CrTiVS4 (Cm, No. 8) was studied in r²SCAN shifted to the HSE06 gap, where its calculated absorption onset relative to the band gap equals 0.24 eV, its direct optical absorption onset E_onset at 10 μm⁻¹ equals 1.56 eV and its theoretical maximum power conversion efficiency of a 0.5 μm thick solar cell from direct absorption equals 25.4 %.